We ran PBEsol on monoclinic Y$_6$Si$_3$TeS$_2$ [C2/m] and found that its cell volume is 562.5 Å³ and its number of atoms in the cell is 24. We ran revPBE+D3 on SrMgF4 [P21] and found that its cell volume (Z = 12) is 990.7 Å³.